{"formula": "L10 VIr", "sg": "P4/mmm, No. 123", "xc": "PBEsol", "unit cell volume (Z = 1) [Å³]": 26.98}
{"formula": "trigonal Cu2CdSnO4", "sg": "P-31m, No. 162", "xc": "MACE-MPA-0 (machine-learned potential)", "unit cell volume [Å³]": 347.7, "number of atoms in the cell": 24}
{"formula": "tetragonal TiTaWAl5", "sg": "P4/mmm, No. 123", "xc": "PBEsol", "unit cell volume (8 atoms) [Å³]": 125.1}
{"formula": "tetragonal Au4Ag3", "sg": "I4/mmm, No. 139", "xc": "EAM (force field)", "unit cell volume (14 atoms) [Å³]": 236.9}
{"formula": "zinc-blende ZnSe", "sg": "F-43m, No. 216", "xc": "r²SCAN", "unit cell volume (Z = 4) [Å³]": 181.3, "volume per atom [Å³]": 22.66}
{"formula": "gallium antimonide-I", "xc": "LDA", "unit cell volume (8 atoms) [Å³]": 221.2}
{"formula": "Sr2Mg3S5", "sg": "Pnnm", "xc": "r²SCAN", "unit cell volume (Z = 2) [Å³]": 486.6, "volume per atom [Å³]": 24.33}
{"formula": "orthorhombic Ta2Nb3Au", "sg": "Cmmm, No. 65", "xc": "vdW-DF-C09", "unit cell volume (Z = 2) [Å³]": 209.5}